- ZrSn2O6 (P-31m): r2SCAN vibrational entropy S<sub>vib</sub> at T = 50 K 7.2 J/(mol K), vibrational entropy S<sub>vib</sub> at T = 100 K 33.3 J/(mol K), vibrational entropy S<sub>vib</sub> at T = 200 K 98.1 J/(mol K), vibrational entropy S<sub>vib</sub> at T = 298 K 158.4 J/(mol K), vibrational entropy S<sub>vib</sub> at T = 600 K 292.5 J/(mol K), vibrational entropy S<sub>vib</sub> at T = 1000 K 401.4 J/(mol K)